DFT results

| Formula | Space group | Case | Theory | Remark | Result |
|---|---|---|---|---|---|
| lithium yttrium molybdate | P1̄ | holes | r²SCAN with spin–orbit coupling | The holes are so heavy that they may hop rather than move in bands, which the calculation assumes | thermopower S with 1e+18 carriers/cm³ at 300 K 759 μV/K; thermopower S with 1e+19 carriers/cm³ at 300 K 560 μV/K; thermopower S with 1e+20 carriers/cm³ at 300 K 362 μV/K; thermopower S with 1e+21 carriers/cm³ at 300 K 164 μV/K |
| CaMgSn | Pnma | electron carriers | HSE06 with spin–orbit coupling | - | thermopower S with 1e+18 carriers/cm³ at 300 K -35 μV/K; thermopower S with 1e+19 carriers/cm³ at 300 K -41 μV/K; thermopower S with 1e+20 carriers/cm³ at 300 K -67 μV/K; thermopower S with 1e+21 carriers/cm³ at 300 K -44 μV/K |
| Ba2Cu2ThS5 | C2/m | holes | r²SCAN with spin–orbit coupling | The undoped crystal's own electrons and holes change the coefficient by 10 μV/K or more up to 10¹⁸ per cm³ at 900 K, and the second set's often at heavier doping and lower temperature too. Those values hang on the gap, and on giving electrons and holes the same relaxation time. r2SCAN usually makes a gap too narrow | thermopower S with 1e+18 carriers/cm³ at 300 K 569 μV/K; thermopower S with 1e+19 carriers/cm³ at 300 K 374 μV/K; thermopower S with 1e+20 carriers/cm³ at 300 K 197 μV/K; thermopower S with 1e+21 carriers/cm³ at 300 K 81 μV/K |
| BCuO₂ | I4̄2d | electron carriers | r²SCAN with spin–orbit coupling | The undoped crystal's own electrons and holes change the coefficient by 10 μV/K or more up to 10¹⁸ per cm³ at 900 K, and the second set's often at heavier doping and lower temperature too. Those values hang on the gap, and on giving electrons and holes the same relaxation time. r2SCAN usually makes a gap too narrow. HSE06 gives these bands a gap of 2.85 eV | thermopower S with 1e+18 carriers/cm³ at 300 K -413 μV/K; thermopower S with 1e+19 carriers/cm³ at 300 K -222 μV/K; thermopower S with 1e+20 carriers/cm³ at 300 K -73 μV/K |
| GeSe₂Zn | P3m1 | electron carriers | HSE06 with spin–orbit coupling | - | thermopower S with 1e+18 carriers/cm³ at 300 K -431 μV/K; thermopower S with 1e+19 carriers/cm³ at 300 K -240 μV/K; thermopower S with 1e+20 carriers/cm³ at 300 K -92 μV/K; thermopower S with 1e+21 carriers/cm³ at 300 K -49 μV/K |
| Al₅C₃N | P6₃/mmc | electron carriers | r²SCAN with spin–orbit coupling | - | thermopower S with 1e+18 carriers/cm³ at 300 K -472 μV/K; thermopower S with 1e+19 carriers/cm³ at 300 K -278 μV/K; thermopower S with 1e+20 carriers/cm³ at 300 K -112 μV/K; thermopower S with 1e+21 carriers/cm³ at 300 K -28 μV/K |
| Se₄Sn₃Sr | Pm | electron carriers | HSE06 with spin–orbit coupling | - | thermopower S with 1e+18 carriers/cm³ at 300 K -416 μV/K; thermopower S with 1e+19 carriers/cm³ at 300 K -244 μV/K; thermopower S with 1e+20 carriers/cm³ at 300 K -106 μV/K; thermopower S with 1e+21 carriers/cm³ at 300 K -27 μV/K |
| AlBiO₃ | Pcca | electron carriers | HSE06 with spin–orbit coupling | - | thermopower S with 1e+18 carriers/cm³ at 300 K -382 μV/K; thermopower S with 1e+19 carriers/cm³ at 300 K -193 μV/K; thermopower S with 1e+20 carriers/cm³ at 300 K -59 μV/K |
| As₂BiS₄ | P1 | holes | r²SCAN with spin–orbit coupling | The undoped crystal's own electrons and holes change the coefficient by 10 μV/K or more up to 10¹⁸ per cm³ at 900 K, and the second set's often at heavier doping and lower temperature too. Those values hang on the gap, and on giving electrons and holes the same relaxation time. r2SCAN usually makes a gap too narrow. HSE06 gives these bands a gap of 1.36 eV | thermopower S with 1e+18 carriers/cm³ at 300 K 568 μV/K; thermopower S with 1e+19 carriers/cm³ at 300 K 373 μV/K; thermopower S with 1e+20 carriers/cm³ at 300 K 196 μV/K; thermopower S with 1e+21 carriers/cm³ at 300 K 67 μV/K |
| magnesium sulphide | R3m | electron carriers | r²SCAN with spin–orbit coupling | - | thermopower S with 1e+18 carriers/cm³ at 300 K -330 μV/K; thermopower S with 1e+19 carriers/cm³ at 300 K -149 μV/K; thermopower S with 1e+20 carriers/cm³ at 300 K -39 μV/K |
| ZrCuSiP | P4/nmm | holes | r²SCAN with spin–orbit coupling | The undoped crystal's own electrons and holes change the coefficient by 10 μV/K or more up to 10²¹ per cm³ at 300 K, up to 10²¹ at 600 K and up to 10²¹ at 900 K, and the second set's often at heavier doping and lower temperature too. Those values, of which some even have their sign reversed, hang on the overlap, and on giving electrons and holes the same relaxation time. r2SCAN can close a real gap. HSE06 gives these bands no gap | thermopower S with 1e+18 carriers/cm³ at 300 K -7 μV/K; thermopower S with 1e+19 carriers/cm³ at 300 K -7 μV/K; thermopower S with 1e+21 carriers/cm³ at 300 K -13 μV/K |
| Nb₂NiS₄Se₂ | C2/m | electron carriers | r²SCAN with spin–orbit coupling | The undoped crystal's own electrons and holes change the coefficient by 10 μV/K or more up to 10²¹ per cm³ at 300 K, up to 10²¹ at 600 K and up to 10²¹ at 900 K, and the second set's often at heavier doping and lower temperature too. Those values hang on the overlap, and on giving electrons and holes the same relaxation time. r2SCAN can close a real gap. HSE06 gives these bands no gap | thermopower S with 1e+18 carriers/cm³ at 300 K -5 μV/K; thermopower S with 1e+20 carriers/cm³ at 300 K -3 μV/K |
| 1T-platinum(IV) sulfide | - | electron carriers | r²SCAN with spin–orbit coupling | The undoped crystal's own electrons and holes change the coefficient by 10 μV/K or more up to 10¹⁹ per cm³ at 900 K, and the second set's often at heavier doping and lower temperature too. Those values hang on the gap, and on giving electrons and holes the same relaxation time. r2SCAN usually makes a gap too narrow. HSE06 gives these bands a gap of 1.29 eV | thermopower S with 1e+18 carriers/cm³ at 300 K -546 μV/K; thermopower S with 1e+19 carriers/cm³ at 300 K -351 μV/K; thermopower S with 1e+20 carriers/cm³ at 300 K -184 μV/K; thermopower S with 1e+21 carriers/cm³ at 300 K -101 μV/K |
| Ag₂Al₂STe₃ | C2 | electron carriers | r²SCAN with spin–orbit coupling | - | thermopower S with 1e+18 carriers/cm³ at 300 K -279 μV/K; thermopower S with 1e+19 carriers/cm³ at 300 K -112 μV/K; thermopower S with 1e+20 carriers/cm³ at 300 K -31 μV/K |
| BCs₃P₂ | C2/c | electron carriers | HSE06 with spin–orbit coupling | - | thermopower S with 1e+18 carriers/cm³ at 300 K -536 μV/K; thermopower S with 1e+19 carriers/cm³ at 300 K -339 μV/K; thermopower S with 1e+20 carriers/cm³ at 300 K -158 μV/K; thermopower S with 1e+21 carriers/cm³ at 300 K -46 μV/K |
| La₃NOSe₂ | C2/m | holes | r²SCAN with spin–orbit coupling | - | thermopower S with 1e+18 carriers/cm³ at 300 K 628 μV/K; thermopower S with 1e+19 carriers/cm³ at 300 K 430 μV/K; thermopower S with 1e+20 carriers/cm³ at 300 K 238 μV/K; thermopower S with 1e+21 carriers/cm³ at 300 K 78 μV/K |